Simulation summary

With r2SCAN, we obtain for tetragonal calcium platinum gallium silicide (Ca₂Pt₃Ga₄Si) (P4̄m2) a ρλ figure of merit along the worst transport axis of 40.3 ×10⁻¹⁶ Ω m².
With r2SCAN, we obtain for tetragonal La₃Ni₂B₂N₃ (I4/mmm) a ρλ figure of merit along the worst transport axis of 39.1 ×10⁻¹⁶ Ω m².
Calculations on orthorhombic Sr-Mg-Ag compound SrMgAg (Pnma) with r2SCAN yield a ρλ figure of merit along the worst transport axis of 24.6 ×10⁻¹⁶ Ω m².
With r2SCAN, we obtain for Nb6V2W (P-1) a ρλ figure of merit along the worst transport axis of 13.8 ×10⁻¹⁶ Ω m².